MgGa<sub>2</sub>GeN<sub>4</sub> in I-42m, #121 by DFT (r2SCAN) => powder d 4.24 pm/V, largest d with pump and harmonic polarised alike 5.80 pm/V, Miller ratio 0.060 pm/V
CaY<sub>2</sub>SnO<sub>6</sub> in R3, #146 by DFT (r2SCAN) => powder d 0.76 pm/V, largest d with pump and harmonic polarised alike 1.13 pm/V, Miller ratio 0.036 pm/V
Y<sub>3</sub>AlSe<sub>6</sub> in Cmc2<sub>1</sub>, #36 by DFT (r2SCAN) => powder d 7.73 pm/V, largest d with pump and harmonic polarised alike 11.6 pm/V, Miller ratio 0.043 pm/V
CdBeS2 in I-42d by DFT (r2SCAN) => powder d 7.62 pm/V, largest d with pump and harmonic polarised alike 10.4 pm/V, Miller ratio 0.091 pm/V
Tl<sub>3</sub>TaS<sub>4</sub> in I-43m, #217 by DFT (r2SCAN) => powder d 6.99 pm/V, largest d with pump and harmonic polarised alike 9.55 pm/V, refractive index 2.526, Miller ratio 0.045 pm/V
C18H12N6O4Zn in C2 by DFT (r2SCAN) => powder d 0.96 pm/V, largest d with pump and harmonic polarised alike 1.68 pm/V, Miller ratio 0.145 pm/V
LiCdBO3 in P-6 by DFT (r2SCAN) => powder d 2.25 pm/V, largest d with pump and harmonic polarised alike 3.26 pm/V, Miller ratio 0.227 pm/V
ordered Ge<sub>0.1875</sub>Si<sub>0.8125</sub> in P1, #1 by DFT (r2SCAN) => powder d 0.40 pm/V, largest d with pump and harmonic polarised alike 0.58 pm/V, Miller ratio 0.000 pm/V
LiBaB<sub>9</sub>O<sub>15</sub> in R3c, #161 by DFT (r2SCAN) => powder d 0.04 pm/V, largest d with pump and harmonic polarised alike 0.05 pm/V, Miller ratio 0.014 pm/V
AgGaGeS<sub>4</sub> in I-4, #82 by DFT (r2SCAN) => powder d 17.9 pm/V, largest d with pump and harmonic polarised alike 24.5 pm/V, Miller ratio 0.167 pm/V
β-Ag<sub>3</sub>VO<sub>4</sub> by DFT (r2SCAN) => powder d 8.29 pm/V, largest d with pump and harmonic polarised alike 11.3 pm/V, Miller ratio 0.129 pm/V
CaH<sub>4</sub>C<sub>4</sub>O<sub>6</sub> in C222<sub>1</sub>, #20 by DFT (r2SCAN) => powder d 0.58 pm/V, largest d with pump and harmonic polarised alike 0.79 pm/V, Miller ratio 0.115 pm/V
Tl<sub>3</sub>AsS<sub>3</sub> in R3m, #160 by DFT (r2SCAN) => powder d 26.5 pm/V, largest d with pump and harmonic polarised alike 36.1 pm/V, Miller ratio 0.053 pm/V
wurtzite-stannite Ag2ZnGeS4 by DFT (r2SCAN) => powder d 12.7 pm/V, largest d with pump and harmonic polarised alike 28.6 pm/V, Miller ratio 0.084 pm/V
Cs3BiO3 in P213 by DFT (r2SCAN) => powder d 0.16 pm/V, largest d with pump and harmonic polarised alike 0.22 pm/V, refractive index 1.84, Miller ratio 0.012 pm/V
Li<sub>2</sub>PbGeS<sub>4</sub> in I-42m, #121 by DFT (r2SCAN) => powder d 14.9 pm/V, largest d with pump and harmonic polarised alike 20.4 pm/V, Miller ratio 0.081 pm/V
beta-LaSc<sub>3</sub>(BO<sub>3</sub>)<sub>4</sub> in R32, #155 by DFT (r2SCAN) => powder d 1.61 pm/V, largest d with pump and harmonic polarised alike 2.34 pm/V, Miller ratio 0.103 pm/V
CsMoO<sub>3</sub>(IO<sub>3</sub>) in Pna2<sub>1</sub>, #33 by DFT (r2SCAN) => powder d 6.93 pm/V, largest d with pump and harmonic polarised alike 12.7 pm/V, Miller ratio 0.323 pm/V
GeTa(PO<sub>4</sub>)<sub>3</sub> in R3c, #161 by DFT (r2SCAN) => powder d 1.22 pm/V, largest d with pump and harmonic polarised alike 2.03 pm/V, Miller ratio 0.167 pm/V
K<sub>3</sub>La(AsO<sub>4</sub>)<sub>2</sub> in P2<sub>1</sub>, #4 by DFT (r2SCAN) => powder d 0.15 pm/V, largest d with pump and harmonic polarised alike 0.23 pm/V, Miller ratio 0.022 pm/V
Ca2Nb2O7 in P21 by DFT (r2SCAN) => powder d 3.67 pm/V, largest d with pump and harmonic polarised alike 6.89 pm/V, Miller ratio 0.088 pm/V
ordered CdTe<sub>0.75</sub>S<sub>0.25</sub> in Pmm2, #25 by DFT (r2SCAN) => powder d 42.4 pm/V, largest d with pump and harmonic polarised alike 61.4 pm/V, Miller ratio 0.183 pm/V
KPrSiS<sub>4</sub> in P2<sub>1</sub>, #4 by DFT (r2SCAN) => powder d 1.57 pm/V, largest d with pump and harmonic polarised alike 2.06 pm/V, Miller ratio 0.040 pm/V
BiGaO<sub>3</sub> in Pmc2<sub>1</sub>, #26 by DFT (r2SCAN) => powder d 4.20 pm/V, largest d with pump and harmonic polarised alike 6.88 pm/V, Miller ratio 0.059 pm/V
BaTa<sub>2</sub>N<sub>4</sub> in Cc, #9 by DFT (r2SCAN) => powder d 7.70 pm/V, largest d with pump and harmonic polarised alike 11.8 pm/V, Miller ratio 0.105 pm/V
Al<sub>2</sub>BiAs in I-42d, #122 by DFT (r2SCAN) => powder d 51.0 pm/V, largest d with pump and harmonic polarised alike 69.6 pm/V, Miller ratio 0.050 pm/V
AgAlSnTe<sub>4</sub> in I-4, #82 by DFT (r2SCAN) => powder d 131 pm/V, largest d with pump and harmonic polarised alike 179 pm/V, Miller ratio 0.204 pm/V
KAg<sub>2</sub>AsO<sub>4</sub> in I-42m, #121 by DFT (r2SCAN) => powder d 5.62 pm/V, largest d with pump and harmonic polarised alike 7.68 pm/V, Miller ratio 0.268 pm/V
In5GaF8 in I-4 by DFT (r2SCAN) => powder d 2.84 pm/V, largest d with pump and harmonic polarised alike 3.88 pm/V, Miller ratio 0.077 pm/V
GeSi3O8 in P3221 by DFT (r2SCAN) => powder d 0.42 pm/V, largest d with pump and harmonic polarised alike 0.60 pm/V, Miller ratio 0.122 pm/V
Cd<sub>2</sub>Si<sub>2</sub>AsP<sub>3</sub> in C2, #5 by DFT (r2SCAN) => powder d 72.3 pm/V, largest d with pump and harmonic polarised alike 101 pm/V, Miller ratio 0.099 pm/V
GaO in P4<sub>1</sub>2<sub>1</sub>2, #92 by DFT (r2SCAN) => powder d 0.00 pm/V, largest d with pump and harmonic polarised alike 0.00 pm/V